First-principles data

At the r2SCAN+rVV10 level, demicheleite-(I) (bismuth thioiodide) shows a Bi phonon band center of 74 cm-1, a S phonon band center of 233 cm-1 and an I phonon band center of 73 cm-1.

According to r2SCAN+rVV10, CaSn₅Te₆ (space group C2/m) has a Ca phonon band center of 157 cm-1, a Sn phonon band center of 71 cm-1 and a Te phonon band center of 84 cm-1.

According to r2SCAN+U, Ga₄V₂O₉ (space group P3̄c1) has a Ga phonon band center of 227 cm-1, a V phonon band center of 301 cm-1 and an O phonon band center of 459 cm-1.

At the r2SCAN level, akimotoite (magnesium metasilicate) (space group R3̄) shows a Mg phonon band center of 353 cm-1, a Si phonon band center of 514 cm-1 and an O phonon band center of 552 cm-1.

At the r2SCAN level, YIr₃B₂ (space group P6/mmm) shows an Y phonon band center of 137 cm-1, an Ir phonon band center of 126 cm-1 and a B phonon band center of 464 cm-1.

According to r2SCAN+rVV10, LiSrSb (space group Pnma) has a Li phonon band center of 293 cm-1, a Sr phonon band center of 104 cm-1 and a Sb phonon band center of 97 cm-1.

At the r2SCAN+U level, Ti4O5 (space group I4/m) shows a Ti phonon band center of 271 cm-1 and an O phonon band center of 432 cm-1.

At the r2SCAN+rVV10 level, NiPtS₄ (space group P2/m) shows an average phonon frequency of 257 cm-1, a Debye temp. (from avg. phonon frequency) of 493 K, a largest gap in the phonon spectrum of 0 cm-1, a zero-point vibrational energy of 47.8 meV atom⁻¹ and a specific heat at constant volume at 298 K of 0.341 kJ/(kg K).

At the r2SCAN level, NdTa7O19 (space group P-6c2) shows a Nd phonon band center of 130 cm-1, a Ta phonon band center of 180 cm-1 and an O phonon band center of 462 cm-1.

According to r2SCAN, lanthanum monosilicate (space group C2/c) has a La phonon band center of 136 cm-1, a Si phonon band center of 583 cm-1 and an O phonon band center of 422 cm-1.

According to r2SCAN, Nb₄O₅ (space group P4₂/nmc) has a Nb phonon band center of 234 cm-1 and an O phonon band center of 459 cm-1.

At the r2SCAN level, SrCu₃O₄ (space group Cmmm) shows a Sr phonon band center of 134 cm-1, a Cu phonon band center of 219 cm-1 and an O phonon band center of 388 cm-1.

According to r2SCAN+rVV10, LaYSe₃ (space group Pnma) has a La phonon band center of 112 cm-1, an Y phonon band center of 134 cm-1 and a Se phonon band center of 136 cm-1.

According to r2SCAN, moganite-type aluminium orthophosphate has an Al phonon band center of 485 cm-1, a P phonon band center of 666 cm-1 and an O phonon band center of 540 cm-1.

At the r2SCAN level, Ag7ScF12 (space group R-3) shows an Ag phonon band center of 97 cm-1, a Sc phonon band center of 288 cm-1 and a F phonon band center of 206 cm-1.

At the r2SCAN+U level, BiMnO(PO4) (space group P21/c) shows a Bi phonon band center of 106 cm-1, a Mn phonon band center of 189 cm-1, a P phonon band center of 629 cm-1 and an O phonon band center of 464 cm-1.

At the r2SCAN level, ordered Ba₁.₅Sr₀.₅Sn (space group Ibam) shows a Ba phonon band center of 64 cm-1, a Sr phonon band center of 99 cm-1 and a Sn phonon band center of 81 cm-1.